Simulation summary

LaAgSi (space group I4₁md)
functional: DFT-PBEsol
unit cell volume: 275.5 Å³
number of formula units Z: 4

Li4Sr3SnPbN6 (space group Cm)
functional: optB88-vdW
cell volume: 463.2 Å³
number of atoms in the cell: 30

LuTiRu₂ (space group Fm3̄m)
functional: DFT-PBE
volume of the unit cell: 263.7 Å³
number of formula units Z: 4

rock-salt SnS (space group Fm-3m)
functional: DFT-PBEsol
unit cell volume (8 atoms): 189.6 Å³